Simulation summary

- Ca1 Cr1 In5 [P4/mmm]: DFT (r2SCAN) cohesive energy 2.73 eV/atom, states at Fermi level 0.36 per eV per atom, unenhanced Sommerfeld coefficient 5.88 mJ/(mol K²), density 6.44 g/cm³
- Sb2 Te1 [Cmcm]: r²SCAN+rVV10 energy above hull 84 meV/atom, cohesive energy 2.69 eV/atom, states at Fermi level 0.48 per eV per atom, unenhanced Sommerfeld coefficient 3.39 mJ/(mol K²), density 6.79 g/cm³, formation energy with spin-orbit coupling 0.015 eV/atom
- Ti6IrCo [I4/mmm], +6.75% shear strain between [110] and [001]: PBEsol+DMFT electronic heat capacity coefficient γ 35.520 mJ/(mol K²)
- Au1 In2 Ti1 [P4/mmm], -3.6% [001] uniaxial strain: PBEsol+DMFT electronic heat capacity coefficient γ 6.020 mJ/(mol K²)